{"formula": "cobalt silicide (CoSi₂)", "sg": "Pnnm", "xc": "rSCAN", "remark": "doubtful: it includes the strain energy of another functional's geometry", "E_form [eV per atom]": -0.1, "measured": "CoSi2 (Fm-3m): formation enthalpy = -24.6 kcal/mol, or -0.356 eV/atom (298 K)"}
{"formula": "Li2MnNpO6", "sg": "P1", "xc": "r2SCAN+U", "avg. Bader charge (Li) [e]": 0.90, "avg. Bader charge (Mn) [e]": 1.87, "avg. Bader charge (Np) [e]": 2.95, "avg. Bader charge (O) [e]": -1.11}